{"compound": "trigonal GaCu₄Pd", "space_group": "P3̄m1", "method": "r2SCAN", "partial DOS of Pd 4d states at EF per eV and Pd atom": 0.26, "partial DOS of Cu 3d states at EF per eV and Cu atom": 0.12, "partial DOS of Ga 4s states at EF per eV and Ga atom": 0.084, "partial DOS of Ga 4p states at EF per eV and Ga atom": 0.50}
{"compound": "SrCoAl4", "space_group": "Pmma", "method": "r2SCAN", "computed band gap Eg [eV]": 0.00}
{"compound": "Fe–Ta–B metallic glass (68 at.% Fe, 16 at.% Ta and 16 at.% B)", "method": "r2SCAN", "remark": "a learned potential made the glass", "mass per unit volume [g cm⁻³]": 9.680, "average atomic coordination": 12.23, "mean nearest-neighbour bond distance [Å]": 2.560, "formation energy [eV per atom]": 0.045}
{"compound": "cadmium telluride (CdTe)", "method": "TASK", "computed minimum direct band gap [eV]": 1.907, "expt.": "band gap = 1.5 eV (zinc blende)"}